Simulation summary

1. BaLi4O4Sr [C2/m, #12]: rigid-ion Morse (force field) (remark: doubtful: the cell and its end members may not have kept one structure) mixing energy relative to Li2SrO2 and Li2BaO2 in the P-3m1 structure 8.592 meV/atom